First-principles data

[PET-OMat-S (machine-learned potential)] Mg2FeRhNi4C2 (space group I4/mmm): cell volume V = 228.0 Å³, number of formula units Z = 2
[r2SCAN meta-GGA] V2InSn3 (space group Cmmm): cell volume V = 523.4 Å³, number of atoms in the cell = 24, volume per atom = 21.81 Å³
[PET-OMat-S (machine-learned potential)] Y4RuNi3 (space group P4/mmm): cell volume V (Z = 1) = 155.2 Å³
[PET-OMat-S (machine-learned potential)] Ni3CuInBi (space group P-6m2): cell volume V = 91.52 Å³, number of atoms in the cell = 6
[PBE+U] Ag2HgV2O7 (space group P-421m): cell volume V = 418.6 Å³, number of formula units Z = 2
[MACE-MPA-0 (machine-learned potential)] Hf2ZrN (space group Cmmm): cell volume V (8 atoms) = 141.3 Å³, volume per atom = 17.67 Å³
[r2SCAN meta-GGA] TiTaC2 (space group R-3m): cell volume V (hexagonal axes, Z = 3) = 127.8 Å³, volume per atom = 10.65 Å³
[r2SCAN meta-GGA] CaTaRh2 (space group P4/mmm): cell volume V (Z = 1) = 73.20 Å³, volume per atom = 18.30 Å³
[SevenNet-0 (machine-learned potential)] CdSe (space group R3m): cell volume V (hexagonal axes) = 719.2 Å³, number of atoms in the cell = 24
[BEEF-vdW] ZrTiSnS6 (space group Cm): cell volume V (Z = 2) = 433.2 Å³, volume per atom = 24.07 Å³
[CHGNet 0.3.0 (machine-learned potential)] Ba3Fe2CuO8 (space group Pmmm): cell volume V = 196.3 Å³, number of atoms in the cell = 14, volume per atom = 14.02 Å³
[DFT (PBEsol)] ordered InP0.5As0.5 (space group P3m1): cell volume V = 321.4 Å³, number of atoms in the cell = 12
[PET-MAD-S 1.6 (machine-learned potential)] ordered Ga0.75Al0.25Sb (space group R3m): cell volume V (hexagonal axes, 24 atoms) = 697.4 Å³
[DFT-LDA] Ga2Al3BN6 (space group P3m1): cell volume V (Z = 1) = 117.6 Å³
[DFT (PBEsol)] beta-PtO2 (space group Pnnm): cell volume V = 63.92 Å³, number of atoms in the cell = 6
[HSE06 hybrid DFT] CdInSbSe (space group R3m): cell volume V (hexagonal axes, 12 atoms) = 386.8 Å³
[DFT-LDA] Tl6SeI4 (space group P4/mnc): cell volume V (Z = 2) = 734.6 Å³
[SevenNet-l3i5 (machine-learned potential)] Ba2AgPO6 (space group I4/m) (remark: doubtful: it relaxed to a cell whose proportions differ from the given one's by over 8%): cell volume V = 266.6 Å³, number of formula units Z = 2
[rev-vdW-DF2] MoSSe (space group Cm): cell volume V = 230.6 Å³, number of formula units Z = 4
[r2SCAN meta-GGA] Fe2Mo3N6 (space group P-31m): cell volume V (22 atoms) = 223.3 Å³, volume per atom = 10.15 Å³
[PET-OMat-S (machine-learned potential)] W2RuN (space group P-6m2): cell volume V = 51.08 Å³, number of atoms in the cell = 4, volume per atom = 12.77 Å³
[PET-OMAD-S (machine-learned potential)] SrAs (space group P-62m): cell volume V (12 atoms) = 358.7 Å³
[PET-OMat-S (machine-learned potential)] In2AlGaP2As2 (space group Ima2): cell volume V = 799.8 Å³, number of formula units Z = 4, volume per atom = 24.99 Å³
[r²SCAN+U+rVV10] Cu3O2(O2) (space group P-1): cell volume V = 148.5 Å³, number of formula units Z = 2, volume per atom = 10.61 Å³
[r2SCAN meta-GGA] Zr2TaNb2N5 (space group Imm2): cell volume V = 224.9 Å³, number of formula units Z = 2
[HSE06 hybrid DFT] Sr2HfS4 (space group Pbam): cell volume V = 349.4 Å³, number of atoms in the cell = 14
[r2SCAN meta-GGA] Ti2TaSi (space group I-4): cell volume V (Z = 8) = 521.9 Å³
[r2SCAN meta-GGA] Mg6ZnO7 (space group Immm): cell volume V (Z = 2) = 260.7 Å³
[GFN1-xTB (tight binding)] GeSi4C5 (space group R3m) (remark: doubtful: it relaxed to a cell whose proportions differ from the given one's by over 8%): cell volume V (hexagonal axes) = 357.2 Å³, number of atoms in the cell = 30
[r²SCAN+U] CoNbF6 (space group Pc): cell volume V (16 atoms) = 229.0 Å³
[r2SCAN meta-GGA] Cu2ZnGeS2Se2 (space group Fmm2): cell volume V (Z = 4) = 642.6 Å³
[HSE06 hybrid DFT] WCo4Rh4 (space group Cm): cell volume V = 240.8 Å³, number of atoms in the cell = 18